Computed values

| Formula | Symmetry | Case | Method | Remark | Energy of defect formation with the Fermi level at the gap centre [eV] |
|---|---|---|---|---|---|
| InAsS$_4$ | I$\bar{4}$ | chromium-for-indium substitution, growth conditions giving the lowest defect formation energy | r2SCAN+rVV10 with HSE06 band edges | further charges may be stable | 1.24 |
| Cd$_2$Si$_2$AsP$_3$ | C2 | indium-for-cadmium substitution, growth conditions giving the lowest defect formation energy | r2SCAN with HSE06 band edges | - | 0.32 |
| In$_3$GaO$_6$ | R$\bar{3}$ | silicon-for-gallium substitution, Wyck. 3a, frac. coords. 0 0 0, most defect-favoring growth limit | r2SCAN with HSE06 band edges | - | -0.99 |
| BiSb$_7$Te$_{12}$ | C2/m | bismuth-site vacancy, growth conditions giving the lowest defect formation energy | r2SCAN+rVV10 with HSE06 band edges | - | -0.16 |